Simulation summary

TiTaRu2 in Fm-3m
functional: MACE-MPA-0 (machine-learned potential)
unit-cell volume (16 atoms): 242.8 Å³